{"compound": "Ba2V2O7", "space_group": "P-1", "system": "(001) surface, ending in O over BaO3, from the bulk band edges", "method": "r2SCAN", "surface electron affinity (EA) [eV]": 2.55}
{"compound": "Cu2NiO2", "space_group": "P-3m1", "method": "PBEsol", "frequency of the lowest Γ-point optical mode (negative values denote imaginary frequencies) [cm^-1]": -62.95}
{"compound": "BaHfSi3O9", "space_group": "P-6c2", "system": "Er at the Ba position, growth conditions most conducive to defect formation", "method": "r2SCAN with HSE06 band edges", "defect formation energy of the +1 charge state for EF at the valence band edge [eV]": -1.98, "defect formation energy of the 0 charge state for EF at the valence band edge [eV]": 3.29, "defect formation energy of the -1 charge state for EF at the valence band edge [eV]": 9.76}
{"compound": "BiMg2GaO6", "space_group": "R3", "method": "r2SCAN", "bulk-to-shear modulus ratio": 1.91, "longitudinal sound velocity [km s⁻¹]": 6.58, "shear-wave speed cs [km s⁻¹]": 3.65, "vm [km s⁻¹]": 4.07, "θ_Debye [K]": 546, "κ_min [W m-1 K-1]": 1.6}
{"compound": "SnSeTe", "system": "2D sheet, in-plane strain: +3%, biaxial", "method": "r2SCAN+rVV10", "electron affinity (EA) [eV]": 5.71}
{"compound": "Au3Al2", "space_group": "Pnma", "method": "r2SCAN", "450 nm reflectance [%]": 67, "550 nm reflectance [%]": 68, "633 nm reflectance [%]": 69, "650 nm reflectance [%]": 69}
{"compound": "ScVPd6", "space_group": "P4/mmm", "method": "r2SCAN", "(ρλ)_max (worst transport axis) [×10⁻¹⁶ Ω m²]": 45.0}
{"compound": "Mn2ZnC", "space_group": "P6_3/mmc", "system": "neutral vacancy on the Zn sublattice, 32-atom supercell, referenced to the pure elements", "method": "r2SCAN", "energy of formation [eV]": 1.82}
{"compound": "bismuth diselenide (BiSe2)", "space_group": "C2/m", "system": "F at the Se position, Wyck. 4i, x/a = 0.35, y/b = 0, z/c = 0.39", "method": "HSE06", "donor level (0/+) above Ev [eV]": 1.03, "donor ionization energy (0/+) [eV]": 0.00}
{"compound": "La6OsPt2Cl3", "space_group": "C2/m", "method": "r2SCAN+rVV10", "free-carrier plasma energy without interband screening [eV]": 2.45, "minimum Drude plasma frequency over polarization directions [eV]": 1.19, "first (lowest) plasmon energy [eV]": 11.13, "absorptance averaged over the solar spectrum in the opaque limit [%]": 59, "VLT (10 nm film) [%]": 61, "spectral width of the hyperbolic regime [eV]": 0.00}
{"compound": "Pt7Ge", "space_group": "Fm-3m", "method": "r2SCAN", "bandgap calculated with spin–orbit coupling (SOC) [eV]": 0.00}
{"compound": "ScHfIr2", "space_group": "P4/mmm", "method": "r2SCAN", "Hf–Ir nearest-neighbor distance [angstrom]": 2.80, "Sc–Ir nearest-neighbor distance [angstrom]": 2.83}